monoclinic Sc5 Te1 (Cm) by r²SCAN => volume of the unit cell 289.2 Å³, number of formula units Z 2
orthorhombic Ba2 Ca2 H5 Rb1 S4 Sr2 (Ccce) by r²SCAN => volume of the unit cell (Z = 4) 1492 Å³
BaIrSiO6 (P312) by TM => unit-cell volume (Z = 1) 125.1 Å³
ZrAuZn4 (P6/mmm) by r²SCAN => unit-cell volume 95.88 Å³, number of formula units Z 1